Calculations on a (100) slab of YFeIrSi2 (I-4m2) (8.0 Å film) with HSE06 (remark: doubtful) yield a WF of 4.24 eV.
With LDA, we obtain for a (001) film of YMnGe (about 14 Å thick (on the ordered crystal's own axes), with La for the outermost Y) a WF of 2.63 eV.
With r²SCAN, we obtain for a (100) slab of YCu4Al8 (I4/mmm) (top layer YAl4, then Al) a WF of 3.98 eV.
With r2SCAN+rVV10, we obtain for the (100) surface of La4Sb3 (I-43d) (ending in 2 La over 2 Sb) a WF of 2.88 eV.
Calculations on the (10-11) surface of TiO (P-62m) with r²SCAN yield a WF of 3.46 eV. As measured, TiO (phase not stated) has a work function of 4.7 eV (photoemission spectroscopy).
With rVV10, we obtain for a 2D form of NiCuS4 (C2/c) (1 layer) a WF of 5.18 eV.
With r2SCAN+SOC, we obtain for a (100) slab of Zr2AuAg (I4/mmm) (10.6 Å film) a WF of 3.75 eV.
With PBEsol, we obtain for a (110) slab of CaSc4Pd5 (P4/mmm) (4.7 Å film) a WF of 3.29 eV.
Calculations on a (110) slab of ScTiPd2 (P4/mmm) (6.7 Å film) with HSE06 yield a WF of 3.76 eV.
Calculations on a (110) film of Au2Al (about 10 Å thick, with Cu for the outermost Au) with PBEsol yield a WF of 4.57 eV.
Calculations on a (100) slab of Ti3Ge (I-4) with r²SCAN yield a WF of 3.80 eV.
With r²SCAN, we obtain for a (112) slab of LaPtGa2Ge (I4mm) (top layer Ge, then LaGa2) a WF of 4.03 eV.
Calculations on a (123) slab of Fe5Al6 (Immm) with r²SCAN yield a WF of 4.60 eV.
Calculations on a (100) slab of half-Heusler DyNiBi (top layer Ni, then DyBi) with r²SCAN yield a WF of 3.42 eV.
With r²SCAN, we obtain for a (101) slab of Sc4BBi2 (I4/mmm) (top layer a half-occupied layer of Bi, then Sc) a WF of 3.52 eV.
Calculations on a (001) slab of CaYPt4Si4 (P4mm) (top layer a half-occupied layer of Ca, then Pt) with r²SCAN yield a WF of 2.41 eV.
Calculations on the (110) surface of MgPtCuIn (F-43m) (9.0 Å film) with r²SCAN (remark: doubtful) yield a WF of 4.13 eV.
Calculations on a (001) slab of V8N (P4_2/mnm) with r²SCAN yield a WF of 3.66 eV.
Calculations on a (312) slab of TaNb6Al (Pm-3) with r²SCAN yield a WF of 3.87 eV.
Calculations on a (1-30) slab of Co9Ga8Sb2 (P-1) with r²SCAN yield a WF of 4.55 eV.
Calculations on a (100) slab of Ba2As (about 10 Å thick) with PBEsol yield a WF of 2.06 eV.
Calculations on a (001) slab of Gd4B3C4 (P2/m) (top layer Gd, then C) with r²SCAN yield a WF of 2.89 eV.
With r2SCAN+rVV10, we obtain for a (20-1) slab of AgCoTe4 (C2/m) (top layer a half-occupied layer of Te, then Ag) a WF of 4.88 eV.
Calculations on a (151) slab of Mg2Rh3In (Cmmm) with r²SCAN yield a WF of 4.30 eV.